Crystal & Space group & Theory & Result \\
\hline
RuInSn₂ & Cmcm, No. 63 & r²SCAN & Vzz(Ru) -3.08 ×10²¹ V/m²; Ru quadrupolar asymmetry parameter ηQ 0.46; Ru NQCC (absolute value) 34.3 MHz; highest Ru NQR frequency 9.90 MHz; Vzz(In) 21.3 ×10²¹ V/m²; In quadrupolar asymmetry parameter ηQ 0.91 \\
SrIr6SiSb3 & P-6m2 & r²SCAN & Vzz(Sb) -9.19 ×10²¹ V/m²; Sb quadrupolar asymmetry parameter ηQ 0.87; Sb NQCC (absolute value) 121 MHz; highest Sb NQR frequency 32.6 MHz \\
Ca3CrN4 & Pmn21 & r²SCAN & Vzz(Cr) 3.59 ×10²¹ V/m²; Cr quadrupolar asymmetry parameter ηQ 0.50; Cr NQCC (absolute value) 13.0 MHz; highest Cr NQR frequency 6.78 MHz \\
MgMoPt2 & P4/mmm & r²SCAN & Vzz(Mg) -0.59 ×10²¹ V/m²; Mg quadrupolar asymmetry parameter ηQ 0.00; Mg NQCC (absolute value) 2.83 MHz; highest Mg NQR frequency 0.848 MHz \\
vacancy-ordered double perovskite cesium hexachlorotungstate(IV) & - & r²SCAN+U+rVV10 & Vzz(Cl) 11.8 ×10²¹ V/m²; Cl quadrupolar asymmetry parameter ηQ 0.31; Cl NQCC (absolute value) 23.3 MHz; highest Cl NQR frequency 11.8 MHz \\
Sr₄CuAu₃ & Pmm2, No. 25 & r²SCAN & Vzz(Cu) -3.50 ×10²¹ V/m²; Cu quadrupolar asymmetry parameter ηQ 0.95; Cu NQCC (absolute value) 18.6 MHz; highest Cu NQR frequency 10.6 MHz \\
C₁₀H₁₆Br₃HgN & P-1, No. 2 & r²SCAN+rVV10 & Vzz(N) 0.108 ×10²¹ V/m²; N quadrupolar asymmetry parameter ηQ 0.11; N NQCC (absolute value) 0.053 MHz; highest N NQR frequency 0.042 MHz \\
C₁₈H₁₆N₂O & P-1, No. 2 & r²SCAN+rVV10 & Vzz(O) -16.8 ×10²¹ V/m²; O quadrupolar asymmetry parameter ηQ 0.11; O NQCC (absolute value) 10.4 MHz; highest O NQR frequency 3.11 MHz \\
NbHSeS & R3m & r²SCAN+rVV10 & Vzz(Nb) -2.85 ×10²¹ V/m²; Nb quadrupolar asymmetry parameter ηQ 0.00; Nb NQCC (absolute value) 22.0 MHz; highest Nb NQR frequency 3.67 MHz; Vzz(H) -0.81 ×10²¹ V/m²; H quadrupolar asymmetry parameter ηQ 0.00 \\
La₂CCl & R-3m, No. 166 & r²SCAN & Vzz(La) 0.95 ×10²¹ V/m²; La quadrupolar asymmetry parameter ηQ 0.00; La NQCC (absolute value) 4.75 MHz; highest La NQR frequency 1.02 MHz; Vzz(C) 0.55 ×10²¹ V/m²; C quadrupolar asymmetry parameter ηQ 0.00 \\
K₃RhV₂O₈ & P-3m1, No. 164 & r²SCAN & Vzz(Rh) -1.46 ×10²¹ V/m²; Rh quadrupolar asymmetry parameter ηQ 0.00; Vzz(V) -3.37 ×10²¹ V/m²; V quadrupolar asymmetry parameter ηQ 0.00; V NQCC (absolute value) 4.24 MHz; highest V NQR frequency 0.908 MHz \\
ZrIr₄Zn₂Ga & P4/mmm, No. 123 & r²SCAN & Vzz(Zr) -0.08 ×10²¹ V/m²; Zr quadrupolar asymmetry parameter ηQ 0.00; Vzz(Ga) 0.13 ×10²¹ V/m²; Ga quadrupolar asymmetry parameter ηQ 0.00 \\
TiO(SO₄) (titanium(IV) oxysulfate) & C2/c, No. 15 & r²SCAN & Vzz(S) -2.04 ×10²¹ V/m²; S quadrupolar asymmetry parameter ηQ 0.72; S NQCC (absolute value) 3.42 MHz; highest S NQR frequency 1.85 MHz \\
EuScIn₆ & P4/mmm, No. 123 & r²SCAN & Vzz(Eu) 3.38 ×10²¹ V/m²; Eu quadrupolar asymmetry parameter ηQ 0.00; Eu NQCC (absolute value) 73.8 MHz; highest Eu NQR frequency 22.1 MHz; Vzz(Sc) -1.15 ×10²¹ V/m²; Sc quadrupolar asymmetry parameter ηQ 0.00 \\
C15H10Cl3HgN3O & P-1 & r²SCAN+rVV10 & Vzz(O) -15.2 ×10²¹ V/m²; O NQCC (absolute value) 9.43 MHz; highest O NQR frequency 2.81 MHz \\
YbIn2S4 & Cccm & r²SCAN & Vzz(In) -11.4 ×10²¹ V/m²; In quadrupolar asymmetry parameter ηQ 0.69; In NQCC (absolute value) 213 MHz; highest In NQR frequency 34.0 MHz \\
Sr2AlSn & P21/m & r²SCAN & Vzz(Al) 0.74 ×10²¹ V/m²; Al quadrupolar asymmetry parameter ηQ 0.61; Al NQCC (absolute value) 2.63 MHz; highest Al NQR frequency 0.742 MHz; Vzz(Sn) 2.43 ×10²¹ V/m²; Sn quadrupolar asymmetry parameter ηQ 0.65 \\
La₆Sn₂CN & Fm-3m, No. 225 & r²SCAN & Vzz(N) 0.00 ×10²¹ V/m² \\
Y₃Mg₄ & P6₃/m, No. 176 & r²SCAN & Vzz(Y) 3.87 ×10²¹ V/m²; Y quadrupolar asymmetry parameter ηQ 0.93 \\
KNbOBr2Cl2 & C2 & r²SCAN+rVV10 & Vzz(Br) 19.7 ×10²¹ V/m²; Br quadrupolar asymmetry parameter ηQ 0.35; Br NQCC (absolute value) 147 MHz; highest Br NQR frequency 75.0 MHz; Vzz(Cl) 8.14 ×10²¹ V/m²; Cl quadrupolar asymmetry parameter ηQ 0.45 \\
InSb₂S₄I & C2/m, No. 12 & r²SCAN+rVV10 & Vzz(In) -4.12 ×10²¹ V/m²; In quadrupolar asymmetry parameter ηQ 0.65; In NQCC (absolute value) 76.8 MHz; highest In NQR frequency 12.4 MHz; Vzz(Sb) -14.5 ×10²¹ V/m²; Sb quadrupolar asymmetry parameter ηQ 0.49 \\
Hf₂ZrPd₄P₄ & Pm, No. 6 & r²SCAN & Vzz(Zr) -2.88 ×10²¹ V/m²; Zr quadrupolar asymmetry parameter ηQ 0.13; Zr NQCC (absolute value) 12.2 MHz; highest Zr NQR frequency 3.66 MHz \\
V₂O₃(OH)₂ & C2/m, No. 12 & r²SCAN+U+rVV10 & Vzz(V) 4.75 ×10²¹ V/m²; V quadrupolar asymmetry parameter ηQ 0.37; V NQCC (absolute value) 5.98 MHz; highest V NQR frequency 1.26 MHz; Vzz(H) 2.74 ×10²¹ V/m²; H quadrupolar asymmetry parameter ηQ 0.07 \\
Fr₃OI & P6₃/mmc, No. 194 & r²SCAN+rVV10 & Vzz(I) -0.76 ×10²¹ V/m²; I quadrupolar asymmetry parameter ηQ 0.00; I NQCC (absolute value) 12.6 MHz; highest I NQR frequency 3.78 MHz \\